| Crystal | Symmetry | Case | observed | Theory | Result |
|---|---|---|---|---|---|
| MgYCu2 | P63/mmc | - | - | r²SCAN | lowest optical phonon at the zone centre (negative if imaginary) 83.37 cm⁻¹; mean linear thermal expansion coefficient at 300 K 15.01 10⁻⁶/K; mean Grüneisen parameter at 300 K 1.588; heat capacity at constant pressure at 300 K 99.00 J/(mol K); entropy at 298.15 K 146.96 J/(mol K) |
| PtPdSi | F-43m | - | - | DFT-LDA | lowest optical phonon at the zone centre (negative if imaginary) 184.2 cm⁻¹; mean linear thermal expansion coefficient at 300 K 8.074 10⁻⁶/K; mean Grüneisen parameter at 300 K 2.078; heat capacity at constant pressure at 300 K 69.99 J/(mol K); entropy at 298.15 K 92.52 J/(mol K) |
| Bi₂S₃ | R3̄c | - | Bi2S3 (Pnma): heat capacity = 29.2 cal/(mol K) (298 K); Bi2S3 (bismuthinite, Pnma): standard entropy = 47.9 cal/(mol K) (298 K) | GGA-PBEsol | lowest optical phonon at the zone centre (negative if imaginary) 44.86 cm⁻¹; mean linear thermal expansion coefficient at 300 K 8.481 10⁻⁶/K; mean Grüneisen parameter at 300 K 0.954; heat capacity at constant pressure at 300 K 119.80 J/(mol K); entropy at 298.15 K 204.25 J/(mol K) |
| Lu₂PtPd | Fm3̄m | - | - | PET-OMAD-S (machine-learned potential) | lowest optical phonon at the zone centre (negative if imaginary) 66.62 cm⁻¹; mean linear thermal expansion coefficient at 300 K 13.52 10⁻⁶/K; mean Grüneisen parameter at 300 K 2.268; heat capacity at constant pressure at 300 K 101.04 J/(mol K); entropy at 298.15 K 198.64 J/(mol K) |
| TiTe | P6̄m2 | - | - | GGA-PBEsol | lowest optical phonon at the zone centre (negative if imaginary) 247.0 cm⁻¹; mean linear thermal expansion coefficient at 300 K 10.12 10⁻⁶/K; thermal expansion coefficient across the c axis at 300 K 10.47 10⁻⁶/K; thermal expansion coefficient along the c axis at 300 K 9.402 10⁻⁶/K; mean Grüneisen parameter at 300 K 1.553; heat capacity at constant pressure at 300 K 47.70 J/(mol K) |
| Zr₂RuRh | Fm3̄m | - | - | r²SCAN | lowest optical phonon at the zone centre (negative if imaginary) 139.0 cm⁻¹; mean linear thermal expansion coefficient at 300 K 8.428 10⁻⁶/K; mean Grüneisen parameter at 300 K 2.007; heat capacity at constant pressure at 300 K 99.12 J/(mol K); entropy at 298.15 K 146.12 J/(mol K) |
| ordered Ge₀.₁Si₀.₉ | I4̄ | - | - | GGA-PBEsol | lowest optical phonon at the zone centre (negative if imaginary) 146.6 cm⁻¹; mean electronic relative permittivity 13.66; mean linear thermal expansion coefficient at 300 K 2.486 10⁻⁶/K; mean Grüneisen parameter at 300 K 0.410; heat capacity at constant pressure at 300 K 20.31 J/(mol K); entropy at 298.15 K 20.75 J/(mol K) |
| TiNiAl₂ | P4/mmm | - | - | r²SCAN | lowest optical phonon at the zone centre (negative if imaginary) 161.2 cm⁻¹; mean linear thermal expansion coefficient at 300 K 10.94 10⁻⁶/K; mean Grüneisen parameter at 300 K 1.725; heat capacity at constant pressure at 300 K 91.44 J/(mol K); entropy at 298.15 K 101.64 J/(mol K) |
| rhombohedral BaTiO₃ | - | pressurized to 15 GPa | BaTiO3 (P4mm) at ambient pressure: linear thermal expansion coefficient = 6.2 10⁻⁶/K (single crystal, along c, 277 to 293 K); BaTiO3 (tetragonal perovskite, P4mm) at ambient pressure: linear thermal expansion coefficient = 6.3 10⁻⁶/K (293 K, average over directions), Grüneisen parameter = 1 (293 K); BaTiO3 (tetragonal, P4mm) at ambient pressure: linear thermal expansion coefficient = 15.7 10⁻⁶/K (single crystal, in the basal plane, 293 K), heat capacity = 102 J/(mol K) | PET-OMAD-S (machine-learned potential) | lowest optical phonon at the zone centre (negative if imaginary) 135.7 cm⁻¹; mean linear thermal expansion coefficient at 300 K 9.742 10⁻⁶/K; thermal expansion coefficient across the c axis at 300 K 9.847 10⁻⁶/K; thermal expansion coefficient along the c axis at 300 K 9.531 10⁻⁶/K; mean Grüneisen parameter at 300 K 2.450; heat capacity at constant pressure at 300 K 100.75 J/(mol K) |
| InGaAl₂N₄ | Amm2 | - | - | GGA-PBEsol | lowest optical phonon at the zone centre (negative if imaginary) 110.3 cm⁻¹; mean linear thermal expansion coefficient at 300 K 3.683 10⁻⁶/K; mean Grüneisen parameter at 300 K 0.819; heat capacity at constant pressure at 300 K 137.44 J/(mol K); entropy at 298.15 K 118.80 J/(mol K) |
| TiAl | P6₃/mmc | - | TiAl (L1_0, P4/mmm): linear thermal expansion coefficient = 11 10⁻⁶/K; TiAl (P4/mmm): linear thermal expansion coefficient = 11 10⁻⁶/K (296 to 1273 K), heat capacity = 49.24 J/(mol K) (298 K); TiAl (γ, P4/mmm): linear thermal expansion coefficient = 11 10⁻⁶/K (polycrystal, 300 K) | PET-OMAD-S (machine-learned potential) | lowest optical phonon at the zone centre (negative if imaginary) 133.7 cm⁻¹; mean linear thermal expansion coefficient at 300 K 8.978 10⁻⁶/K; thermal expansion coefficient across the c axis at 300 K 13.07 10⁻⁶/K; thermal expansion coefficient along the c axis at 300 K 0.795 10⁻⁶/K; mean Grüneisen parameter at 300 K 1.034; heat capacity at constant pressure at 300 K 46.04 J/(mol K) |
| In₂Te₅ | I4/m | - | - | r²SCAN | lowest optical phonon at the zone centre (negative if imaginary) 45.82 cm⁻¹; mean linear thermal expansion coefficient at 300 K 12.41 10⁻⁶/K; thermal expansion coefficient across the c axis at 300 K 13.25 10⁻⁶/K; thermal expansion coefficient along the c axis at 300 K 10.72 10⁻⁶/K; mean Grüneisen parameter at 300 K 0.536; heat capacity at constant pressure at 300 K 171.71 J/(mol K) |